Calculated properties

| compound | space group | system | method | remark | substitution energy E$_{sub}$ [eV] |
|---|---|---|---|---|---|
| MgCdSSe | P3m1 | As substituting for S (next to 3 Cd and 1 Mg), 1 in 8 | PBEsol | - | 2.59 |
| indium gallium arsenide (In$_3$Ga$_5$As$_8$) | Fmm2 | tin atom occupying an arsenic lattice site ($\mathrm{Sn_{As}}$) (next to 4 Ga), 1 in 16 | PET-OMAD-S (machine-learned potential) | - | 1.22 |
| Ti$_2$MoC$_2$Si | P3m1 | germanium atom occupying a silicon lattice site ($\mathrm{Ge_{Si}}$) (6-fold site), 1 in 8 | HSE06 | doubtful: the cells may differ in a second way, such as a distortion that only some of them made, so their differences needn't come from the stated change | 0.08 |
| Pd2NiZn | Fm-3m | Ag substituting for Pd, 1 in 16 | r2SCAN | doubtful: the cells may be in different spin or electronic states, so their differences needn't come from the stated change | 0.63 |